Calculated properties

Crystal	Space group	Method	Result
hexagonal close-packed Ru	-	DFT-PBEsol	conventional cell volume 26.60 Å³; number of atoms in the cell 2; volume per atom 13.30 Å³
rhombohedral Cd1 O6 Pb1 Y2	R3, no. 146	DFT-r2SCAN	conventional cell volume (hexagonal axes, 30 atoms) 430.8 Å³
tetragonal Ag1 Rb1 Si2	P4/mmm, no. 123	DFT-PBEsol	conventional cell volume 179.7 Å³; number of atoms in the cell 4; volume per atom 44.93 Å³
tetragonal Cd1 Cu1 O2	P-4m2, no. 115	DFT (LDA)	conventional cell volume (4 atoms) 45.14 Å³